Calculated properties

Formula & Space group & Case & Functional & Remark & Result \\
\hline
trigonal BaGaSnH & P3m1, #156 & electron transport & r2SCAN + spin-orbit coupling & The undoped crystal's own electrons and holes change the coefficient by 10 μV/K or more up to 10¹⁸ per cm³ at 900 K, and the second set's often at heavier doping and lower temperature too. Those values hang on the gap, and on giving electrons and holes the same relaxation time. r2SCAN usually makes a gap too narrow. HSE06 gives these bands a gap of 0.69 eV & maximum PF/τ at 300 K with a Seebeck coefficient of at least 100 μV/K in magnitude 17 ×10¹⁰ W/(m K² s) \\
BaCu2 & P6/mmm & (10-12) surface & r2SCAN+rVV10 & - & surface energy γ 0.9 J/m² \\
NiPd3Au4 & I4/mmm & - & DFT (r2SCAN) & - & cell volume per atom 16 Å³ per atom \\
rhombohedral Co3O3(PO4) & R3m, #160 & - & r2SCAN+U & - & ΔE_hull 69 meV per atom; volumetric mass density 4.34 g cm⁻³ \\
thenardite-type Cd2SiO4 & - & (001) facet, outermost layer 2 O, subsurface Cd2Si & DFT (r2SCAN) & - & surface energy γ 1.0 J/m² \\
orthorhombic Ag7Zn5Sn & Imm2, #44 & - & DFT (r2SCAN) & - & N(EF) with SOC 0.27 per eV per atom \\
tetragonal Hf4CuSi & P4/mcc, #124 & - & DFT (r2SCAN) & - & resistivity × MFP, worst axis 20.2 ×10⁻¹⁶ Ω m² \\
hexagonal ZrPtGe & P63mc, #186 & - & hybrid DFT (HSE06) & - & near-Fermi-level density of states (DOS, window half-width ≈ 0.2 eV) 0.208 states/eV per atom; isotropic shear modulus μ (Hill approximation) 72.34 GPa; Hill-averaged Young's modulus 188.0 GPa; second-order elastic constant C11 278.6 GPa; second-order elastic constant C12 151.7 GPa; second-order elastic constant C13 90.62 GPa \\
KPrSiS4 & P21 & - & r2SCAN+rVV10 & - & hole eff. mass (b direction) 0.37 m0; m* of holes at 34° from the a-axis 15 m0; hole effective mass mh* at 34° from the (001) normal 43 m0 \\
TaWMo & Fmm2 & - & DFT (r2SCAN) & - & theoretical electronic band gap 0.0 eV \\
monoclinic AgAlMo2O8 & C2/c, #15 & - & DFT (r2SCAN) & - & density of states effective mass for electrons 6.3 m0; 300 K effective density of conduction-band states NC 4e+20 per cm³; energy offset of the second conduction band from the first 0.00 eV; hole eff. mass 10 m0; hole DOS mass mdh 14 m0; VB effective density of states at 300 K 1.3e+21 per cm³ \\
orthorhombic BaGdAgTe2Se & Cmcm, #63 & - & r2SCAN+rVV10 & - & modulus of the Gd atomic spin moment with SO coupling 6.98 Bohr magnetons \\